Simulation summary

crystal  symmetry  functional  remark  total magnetic moment [μB per formula unit]
Fe₂Mn  Fd3̄m, #227  DFT-r2SCAN  -  4.76
In₂MgN₂₂P₁₂  Pm, #6  DFT-r2SCAN  -  0.00
O₅Si₂Sn  P4/mnc, #128  r2SCAN+rVV10  -  0.00
O₄PtU  C2/m, #12  DFT-r2SCAN  -  0.00
KLaZrRuO6  F-43m  vdW-DF-cx  another spin order may be lower  1.87
epsilon-Fe₃N  -  DFT-PBEsol  -  5.78
C₂SSc₄  Cmcm, #63  DFT-r2SCAN  -  0.00
Fe₂LaSi  P6₃/mmc, #194  optPBE-vdW  another spin order may be lower  2.44
Co₆Fe₆P₇Y₂  P6̄, #174  DFT-r2SCAN  -  3.76
Ca₅Ni₉P₇  P6̄, #174  DFT-r2SCAN  -  0.00
Cu₃Ni₂Pt  P3m1, #156  DFT-HSE06  another spin order may be lower  1.96
GeSbSe  Cmm2, #35  r2SCAN+rVV10  -  0.00